Computed values

compound, symmetry, theory, result
MoRh4Pt3, I4/mmm, r²SCAN, states at the Fermi level per eV per atom of its element (Mo 4d) 0.63; states at the Fermi level per eV per atom of its element (Rh 4d) 1.01; states at the Fermi level per eV per atom of its element (Pt 5d) 0.67
Zn₂RuMg, P4/mmm, r²SCAN, states at the Fermi level per eV per atom of its element (Ru 4d) 0.97; states at the Fermi level per eV per atom of its element (Zn 3d) 0.009
UAu₂Cs₂Te₄, C2/m, r2SCAN+rVV10, states at the Fermi level per eV per atom of its element (Au 5d) 0.026; states at the Fermi level per eV per atom of its element (U 6d) 0.082; states at the Fermi level per eV per atom of its element (U 5f) 1.82; states at the Fermi level per eV per atom of its element (Te 5s) 0.003; states at the Fermi level per eV per atom of its element (Te 5p) 0.12
ZrSc₃O₆, P2₁/m, r²SCAN, states at the Fermi level per eV per atom of its element (Sc 3d) 0.072; states at the Fermi level per eV per atom of its element (Zr 4d) 0.31; states at the Fermi level per eV per atom of its element (O 2p) 0.012
Mo₃B₂, P4/mbm, r²SCAN, states at the Fermi level per eV per atom of its element (Mo 4d) 0.69; states at the Fermi level per eV per atom of its element (B 2p) 0.098
MoTiC₂, R3m, r²SCAN, states at the Fermi level per eV per atom of its element (Ti 3d) 0.092; states at the Fermi level per eV per atom of its element (Mo 4d) 0.072; states at the Fermi level per eV per atom of its element (C 2p) 0.008
ordered MnFe₂Ge₀.₂₅Si₀.₇₅, R-3m, r²SCAN, states at the Fermi level per eV per atom of its element (Mn 3d) 0.46; states at the Fermi level per eV per atom of its element (Fe 3d) 0.77; states at the Fermi level per eV per atom of its element (Ge 4s) 0.009; states at the Fermi level per eV per atom of its element (Ge 4p) 0.087; states at the Fermi level per eV per atom of its element (Si 3p) 0.089
Cu₂Pt₂Ni₃, C2/m, r²SCAN, states at the Fermi level per eV per atom of its element (Ni 3d) 1.33; states at the Fermi level per eV per atom of its element (Pt 5d) 0.67; states at the Fermi level per eV per atom of its element (Cu 3d) 0.25
Y3Pt4Ge6, P21/m, r²SCAN, states at the Fermi level per eV per atom of its element (Y 4d) 0.45; states at the Fermi level per eV per atom of its element (Pt 5d) 0.21; states at the Fermi level per eV per atom of its element (Ge 4s) 0.055; states at the Fermi level per eV per atom of its element (Ge 4p) 0.27
AgPtSr₅, P2₁/m, r²SCAN, states at the Fermi level per eV per atom of its element (Sr 4d) 0.70; states at the Fermi level per eV per atom of its element (Pt 5d) 0.087; states at the Fermi level per eV per atom of its element (Ag 4d) 0.026
CoNbZr, Fddd, r²SCAN, states at the Fermi level per eV per atom of its element (Zr 4d) 0.86; states at the Fermi level per eV per atom of its element (Nb 4d) 0.95; states at the Fermi level per eV per atom of its element (Co 3d) 0.69
G-phase Co₁₆Ti₆Si₇, -, r²SCAN, states at the Fermi level per eV per atom of its element (Ti 3d) 0.64; states at the Fermi level per eV per atom of its element (Co 3d) 0.50; states at the Fermi level per eV per atom of its element (Si 3p) 0.19
ZrMnGa, Amm2, r²SCAN, states at the Fermi level per eV per atom of its element (Zr 4d) 0.95; states at the Fermi level per eV per atom of its element (Mn 3d) 0.59; states at the Fermi level per eV per atom of its element (Ga 4s) 0.028; states at the Fermi level per eV per atom of its element (Ga 4p) 0.20
NiMoSi, P2₁/m, r²SCAN, states at the Fermi level per eV per atom of its element (Mo 4d) 1.30; states at the Fermi level per eV per atom of its element (Ni 3d) 0.67; states at the Fermi level per eV per atom of its element (Si 3p) 0.12
Ca2Ni3ZnAs4, P-4m2, r²SCAN, states at the Fermi level per eV per atom of its element (Ca 3d) 0.13; states at the Fermi level per eV per atom of its element (Ni 3d) 0.50; states at the Fermi level per eV per atom of its element (Zn 3d) 0.011; states at the Fermi level per eV per atom of its element (As 4s) 0.022; states at the Fermi level per eV per atom of its element (As 4p) 0.27
Pu₂PaCs₃Se₆, C2/m, r2SCAN+rVV10, states at the Fermi level per eV per atom of its element (Pa 6d) 0.38; states at the Fermi level per eV per atom of its element (Pa 5f) 0.78; states at the Fermi level per eV per atom of its element (Pu 6d) 0.21; states at the Fermi level per eV per atom of its element (Pu 5f) 3.96; states at the Fermi level per eV per atom of its element (Se 4p) 0.025
AgPd₄Ca₂As₃, P-4m2, r²SCAN, states at the Fermi level per eV per atom of its element (Ca 3d) 0.30; states at the Fermi level per eV per atom of its element (Pd 4d) 0.44; states at the Fermi level per eV per atom of its element (Ag 4d) 0.075; states at the Fermi level per eV per atom of its element (As 4s) 0.059; states at the Fermi level per eV per atom of its element (As 4p) 0.63
SnY₄GeC, Cmcm, r²SCAN, states at the Fermi level per eV per atom of its element (Y 4d) 0.085; states at the Fermi level per eV per atom of its element (Sn 5s) 0.002; states at the Fermi level per eV per atom of its element (Sn 5p) 0.052; states at the Fermi level per eV per atom of its element (Ge 4s) 0.002; states at the Fermi level per eV per atom of its element (Ge 4p) 0.055; states at the Fermi level per eV per atom of its element (C 2p) 0.025
CuRh₄Zr₃, Pmmm, r²SCAN, states at the Fermi level per eV per atom of its element (Zr 4d) 0.36; states at the Fermi level per eV per atom of its element (Rh 4d) 0.25; states at the Fermi level per eV per atom of its element (Cu 3d) 0.052
NiVSi, Pnma, r²SCAN, states at the Fermi level per eV per atom of its element (V 3d) 0.44; states at the Fermi level per eV per atom of its element (Ni 3d) 0.19; states at the Fermi level per eV per atom of its element (Si 3p) 0.061
Pt₂Mg₄Y₅, Pbam, r²SCAN, states at the Fermi level per eV per atom of its element (Y 4d) 1.28; states at the Fermi level per eV per atom of its element (Pt 5d) 0.12
ScMg2ZrCu2Au2, P-4m2, r²SCAN, states at the Fermi level per eV per atom of its element (Sc 3d) 1.13; states at the Fermi level per eV per atom of its element (Zr 4d) 1.65; states at the Fermi level per eV per atom of its element (Cu 3d) 0.16; states at the Fermi level per eV per atom of its element (Au 5d) 0.10
Ba2Ir3PtSn4, P-4m2, r²SCAN, states at the Fermi level per eV per atom of its element (Ba 5d) 0.61; states at the Fermi level per eV per atom of its element (Ir 5d) 0.94; states at the Fermi level per eV per atom of its element (Pt 5d) 0.51; states at the Fermi level per eV per atom of its element (Sn 5s) 0.071; states at the Fermi level per eV per atom of its element (Sn 5p) 0.57
Al₄In₉La₁₁, Cmmm, r²SCAN, states at the Fermi level per eV per atom of its element (La 5d) 0.72; states at the Fermi level per eV per atom of its element (La 4f) 0.079; states at the Fermi level per eV per atom of its element (In 5s) 0.038; states at the Fermi level per eV per atom of its element (In 5p) 0.26; states at the Fermi level per eV per atom of its element (Al 3p) 0.34